Calculated properties

orthorhombic Sr5Nb5O16 [Pmn21] by r2SCAN -> energy above hull 58 meV/atom, cohesive energy 6.42 eV/atom, states at Fermi level 0.16 per eV per atom, unenhanced Sommerfeld coefficient 9.6 mJ/(mol K²), density 5.16 g/cm³
tetragonal LaNiCuSn2 [P4/nmm] by r2SCAN -> energy above hull 44 meV/atom, cohesive energy 4.32 eV/atom, states at Fermi level 0.48 per eV per atom, unenhanced Sommerfeld coefficient 5.70 mJ/(mol K²), density 7.89 g/cm³, formation energy with spin-orbit coupling -0.519 eV/atom
tetragonal CaY2As2 [P4/mbm] by r2SCAN -> energy above hull 113 meV/atom, cohesive energy 4.55 eV/atom, states at Fermi level 0.17 per eV per atom, unenhanced Sommerfeld coefficient 2.00 mJ/(mol K²), density 4.98 g/cm³
W5Pt3 [Cmmm] by r2SCAN -> energy above hull 99 meV/atom, cohesive energy 7.21 eV/atom, states at Fermi level 0.57 per eV per atom, unenhanced Sommerfeld coefficient 10.80 mJ/(mol K²), density 20.24 g/cm³, formation energy with spin-orbit coupling -0.083 eV/atom
La6CuAu5 [Immm] by r2SCAN -> energy above hull 64 meV/atom, cohesive energy 4.43 eV/atom, states at Fermi level 0.83 per eV per atom, unenhanced Sommerfeld coefficient 23.6 mJ/(mol K²), density 9.83 g/cm³, formation energy with spin-orbit coupling -0.729 eV/atom
monoclinic La3SbPN [P21/m] by r2SCAN+rVV10 -> energy above hull 108 meV/atom, cohesive energy 5.54 eV/atom, states at Fermi level 0.014 per eV per atom, unenhanced Sommerfeld coefficient 0.18 mJ/(mol K²), density 5.35 g/cm³, formation energy with spin-orbit coupling -1.573 eV/atom
Nb2NiSn [P4/mmm] by r2SCAN -> energy above hull 111 meV/atom, cohesive energy 5.34 eV/atom, states at Fermi level 0.84 per eV per atom, unenhanced Sommerfeld coefficient 7.92 mJ/(mol K²), density 9.03 g/cm³, formation energy with spin-orbit coupling -0.149 eV/atom
monoclinic Ba2Au [C2/m] by r2SCAN+rVV10 -> energy above hull 5 meV/atom, cohesive energy 3.28 eV/atom, states at Fermi level 0.99 per eV per atom, unenhanced Sommerfeld coefficient 6.96 mJ/(mol K²), density 6.06 g/cm³, formation energy with spin-orbit coupling -0.522 eV/atom
orthorhombic GdGa [Cmcm] by r2SCAN -> energy above hull 0.0 meV/atom, cohesive energy 4.13 eV/atom, states at Fermi level 0.65 per eV per atom, unenhanced Sommerfeld coefficient 3.06 mJ/(mol K²), density 7.72 g/cm³
tetragonal Y5PTe4 [I4/mmm] by r2SCAN+rVV10 -> energy above hull 47 meV/atom, cohesive energy 5.16 eV/atom, states at Fermi level 0.40 per eV per atom, unenhanced Sommerfeld coefficient 9.5 mJ/(mol K²), density 5.91 g/cm³, formation energy with spin-orbit coupling -1.630 eV/atom
monoclinic LiIrCl6 [C2] by r2SCAN+rVV10 -> energy above hull 10 meV/atom, cohesive energy 3.10 eV/atom, states at Fermi level 0.44 per eV per atom, unenhanced Sommerfeld coefficient 8.24 mJ/(mol K²), density 3.87 g/cm³, formation energy with spin-orbit coupling -0.986 eV/atom
orthorhombic Ba3O2F [Immm] by r2SCAN -> energy above hull 84 meV/atom, cohesive energy 4.92 eV/atom, states at Fermi level 0.26 per eV per atom, unenhanced Sommerfeld coefficient 3.60 mJ/(mol K²), density 6.06 g/cm³
orthorhombic BaAg3 [Pnma] by r2SCAN -> energy above hull 27 meV/atom, cohesive energy 2.86 eV/atom, states at Fermi level 0.34 per eV per atom, unenhanced Sommerfeld coefficient 3.20 mJ/(mol K²), density 7.52 g/cm³
tetragonal Ho2Au2Sn [P42/mnm] by r2SCAN (remark: 4f levels left out) -> energy above hull 39 meV/atom, states at Fermi level 0.30 per eV per atom, unenhanced Sommerfeld coefficient 3.60 mJ/(mol K²), density 12.27 g/cm³, formation energy with spin-orbit coupling -0.945 eV/atom
SrPd2Ga5 [Immm] by r2SCAN -> energy above hull 37 meV/atom, cohesive energy 3.59 eV/atom, states at Fermi level 0.27 per eV per atom, unenhanced Sommerfeld coefficient 5.04 mJ/(mol K²), density 7.18 g/cm³
tetragonal BaMgGa [P4/nmm] by r2SCAN -> energy above hull 0.0 meV/atom, cohesive energy 2.57 eV/atom, states at Fermi level 0.69 per eV per atom, unenhanced Sommerfeld coefficient 4.89 mJ/(mol K²), density 4.18 g/cm³
tetragonal W2MnNi9 [P4/mmm] by r2SCAN -> energy above hull 96 meV/atom, cohesive energy 5.10 eV/atom, states at Fermi level 0.80 per eV per atom, unenhanced Sommerfeld coefficient 22.7 mJ/(mol K²), density 11.38 g/cm³, formation energy with spin-orbit coupling -0.016 eV/atom
tetragonal Ra2Mn3Sb2O2 [I4/mmm] by r2SCAN -> energy above hull 29 meV/atom, cohesive energy 4.00 eV/atom, states at Fermi level 0.08 per eV per atom, unenhanced Sommerfeld coefficient 1.71 mJ/(mol K²), density 7.10 g/cm³, formation energy with spin-orbit coupling -1.405 eV/atom
orthorhombic ZrIrAl [Pnma] by r2SCAN -> energy above hull 0.0 meV/atom, cohesive energy 6.49 eV/atom, states at Fermi level 0.52 per eV per atom, unenhanced Sommerfeld coefficient 3.72 mJ/(mol K²), density 9.91 g/cm³, formation energy with spin-orbit coupling -1.022 eV/atom
hexagonal Co12P7 [P-6] by r2SCAN -> energy above hull 71 meV/atom, cohesive energy 4.63 eV/atom, states at Fermi level 0.41 per eV per atom, unenhanced Sommerfeld coefficient 18.2 mJ/(mol K²), density 7.64 g/cm³
triclinic Cu3Au3Zn8 [P-1] by r2SCAN -> energy above hull 107 meV/atom, cohesive energy 2.47 eV/atom, states at Fermi level 0.26 per eV per atom, unenhanced Sommerfeld coefficient 8.7 mJ/(mol K²), density 10.34 g/cm³, formation energy with spin-orbit coupling -0.071 eV/atom
monoclinic K2TlSeS [P21/m] by r2SCAN+rVV10 -> energy above hull 49 meV/atom, cohesive energy 2.96 eV/atom, states at Fermi level 0.10 per eV per atom, unenhanced Sommerfeld coefficient 1.20 mJ/(mol K²), density 4.17 g/cm³, formation energy with spin-orbit coupling -0.957 eV/atom
orthorhombic Sc4AuGa3 [Pmm2] by r2SCAN -> energy above hull 17 meV/atom, cohesive energy 4.22 eV/atom, states at Fermi level 0.64 per eV per atom, unenhanced Sommerfeld coefficient 12.08 mJ/(mol K²), density 6.16 g/cm³, formation energy with spin-orbit coupling -0.724 eV/atom
monoclinic Li3Ce2ThSe6 [C2/m] by r2SCAN -> energy above hull 38 meV/atom, cohesive energy 4.66 eV/atom, states at Fermi level 0.62 per eV per atom, unenhanced Sommerfeld coefficient 17.5 mJ/(mol K²), density 5.55 g/cm³, formation energy with spin-orbit coupling -1.843 eV/atom